Computed values

| Crystal | Symmetry | Method | Average nearest-neighbor distance ⟨dNN⟩ [Å] | Mean Ba–neighbor distance (8 nearest neighbors) [Å] |
|---|---|---|---|---|
| BaHg | R-3m | DFT (PBEsol) | 3.533 | 3.541 |